Simulation summary

Task: estimate the r2SCAN result for Y3Au2In in P4/mmm (-2% biaxial strain in the (100) plane).
Answer: cell length c 10.94 Å, crystallographic density D_x 8.997 g cm⁻³, average nearest-neighbor distance 3.100 Å, distance from gold to the closest atom in its first coordination shell 3.056 Å, longest Au–neighbour distance in the first coordination sphere 3.138 Å and lattice strain perpendicular to the (100) planes 2.321 %

Q: What does HSE06 give for tetragonal Ga4BAs5 in I-4m2, tetragonal (ε_[100] = -1%, uniaxial)?
A: The cell length c is 28.03 Å, the crystallographic density D_x is 5.312 g cm⁻³, the average nearest-neighbor distance is 2.360 Å, the distance from boron to the closest atom in its first coordination shell is 2.216 Å, the longest B–neighbour distance in the first coordination sphere is 2.232 Å and the mean lateral strain ε_lat is 0.203 %.

Task: estimate the r2SCAN result for tetragonal AgNi2Sc3 in P4/mmm, tetragonal (under biaxial strain of -1.2% in the (100) plane).
Answer: cell length c 9.902 Å, crystallographic density D_x 5.903 g cm⁻³, average nearest-neighbor distance 2.761 Å, distance from silver to the closest atom in its first coordination shell 2.950 Å, longest Ag–neighbour distance in the first coordination sphere 3.402 Å and lattice strain perpendicular to the (100) planes 1.326 %

Task: estimate the PBEsol result for Pb2HfZrO6 in R3 (remark: doubtful: the cell may not be fully relaxed).
Answer: cell length c 18.64 Å

Task: estimate the HSE06 result for orthorhombic SnPb3SeTe2S in Pmm2, orthorhombic (under biaxial strain of -0.8% in the (001) plane) (remark: doubtful: the cell may not be fully relaxed).
Answer: cell length c 8.903 Å, crystallographic density D_x 7.547 g cm⁻³, average nearest-neighbor distance 3.032 Å, distance from selenium to the closest atom in its first coordination shell 2.978 Å, longest Se–neighbour distance in the first coordination sphere 3.133 Å and lattice strain perpendicular to the (001) planes 0.196 %

Task: estimate the PBEsol result for tetragonal Li2Co5Fe in I4/mmm, tetragonal (ε_[100] = -0.8%, uniaxial).
Answer: cell length c 10.99 Å, crystallographic density D_x 7.031 g cm⁻³, average nearest-neighbor distance 2.392 Å, distance from iron to the closest atom in its first coordination shell 2.383 Å, longest Fe–neighbour distance in the first coordination sphere 2.392 Å and mean lateral strain ε_lat 0.304 %

Task: estimate the PBEsol result for rhombohedral Zn2Mg2BeTe5 in R3m, rhombohedral (ε_[1-100] = -1.2%, uniaxial).
Answer: cell length c 53.82 Å, crystallographic density D_x 4.800 g cm⁻³, average nearest-neighbor distance 2.605 Å, distance from tellurium to the closest atom in its first coordination shell 2.423 Å, longest Te–neighbour distance in the first coordination sphere 2.783 Å and mean lateral strain ε_lat 0.349 %

Task: estimate the r2SCAN result for tetragonal Al5CuRu4 in P4/mmm, tetragonal (ε_[100] = +1.5%, uniaxial).
Answer: cell length c 14.51 Å, crystallographic density D_x 7.524 g cm⁻³, average nearest-neighbor distance 2.560 Å, distance from copper to the closest atom in its first coordination shell 2.616 Å, longest Cu–neighbour distance in the first coordination sphere 3.060 Å and mean lateral strain ε_lat -0.472 %

Q: What does PBEsol give for trigonal Cu2UP2 in P-3m1, trigonal (under biaxial strain of +1.5% in the (10-10) plane)?
A: The cell length c is 6.406 Å, the crystallographic density D_x is 8.624 g cm⁻³, the average nearest-neighbor distance is 2.409 Å, the distance from copper to the closest atom in its first coordination shell is 2.321 Å, the longest Cu–neighbour distance in the first coordination sphere is 2.387 Å and the lattice strain perpendicular to the (10-10) planes is -1.192 %.